{"compound": "Hg2GeSe4", "space_group": "I-4, no. 82", "method": "r2SCAN with spin-orbit coupling", "r2SCAN valence-band split-off energy [eV]": 0.305, "r2SCAN spin splitting at the valence band maximum [meV]": 0.000, "linear spin-splitting coefficient at the valence band maximum (r2SCAN) [eV Å]": 0.07, "Rashba character of the spin texture around the valence band maximum in r²SCAN [%]": 0.00, "r²SCAN spin-splitting energy ΔE at the CBM [meV]": 0.000}